Simulation summary

Compound, Symmetry, Case, Theory, Remark, Result
Pd16B3, "C2/c, No. 15", (010) surface plane, r2SCAN, -, surface energy 1.6 J/m²
Fe7GaN2, "Fm-3m, No. 225", -, r2SCAN, -, mean Bader basin volume (Fe) 11.2 Å³; mean Bader basin volume (Ga) 14.6 Å³; mean Bader basin volume (N) 8.3 Å³
C2H9GaN2, "Cc, No. 9", -, r²SCAN+rVV10, -, energy above hull 270 meV/atom; cohesive energy 3.58 eV/atom; density 1.74 g/cm³
La3CoIn3Ge2, P-62m, -, r2SCAN, -, mean Bader charge (La) 1.36 e; mean Bader charge (Co) -0.65 e; mean Bader charge (In) -0.23 e; mean Bader charge (Ge) -1.37 e
Rb2CdPuO6, "Fm-3m, No. 225", -, HSE06, -, theoretical least direct gap 2.15 eV
Ag2GeS3, "P2_1/c, No. 14", -, r2SCAN, -, mean Bader basin volume (Ag) 20.6 Å³; mean Bader basin volume (Ge) 13.2 Å³; mean Bader basin volume (S) 26.3 Å³
SrB2PbO6, "R-3, No. 148", +3% equibiaxial strain in (0001), PBEsol, -, "energy relative to the unstrained cell 12.32 meV/atom; mean in-plane stress, positive in tension 5.360 GPa"
A15 V3Ir, Pm-3n, -, PBEsol, -, lowest optical phonon at the zone centre (negative if imaginary) 136.6 cm⁻¹
MgCdSn2P4, "I-4, No. 82", CB electrons, r²SCAN + SOC, -, highest power factor over relaxation time (300 K) 8.5 ×10¹⁰ W/(m K² s); highest power factor over relaxation time (600 K) 37 ×10¹⁰ W/(m K² s); highest power factor over relaxation time (900 K) 71 ×10¹⁰ W/(m K² s)
CdHg3SSe3, "Pm, No. 6", -, WC, doubtful: it includes the strain energy of another functional's geometry, energy of formation -0.3 eV per atom
SrNiAs2, "Cmcm, No. 63", "(111) surface plane, ISPIN = 1", r²SCAN+rVV10, -, surface energy 0.9 J/m²
BaNiCuP2, "I-4m2, No. 119", -, r2SCAN, -, quadrupole coupling size (Ni) 4.65 MHz; highest NQR line (Ni) 2.32 MHz; field gradient Vzz (Cu) 1.14 ×10²¹ V/m²; field gradient's asymmetry (Cu) 0.00; quadrupole coupling size (Cu) 6.08 MHz; highest NQR line (Cu) 3.04 MHz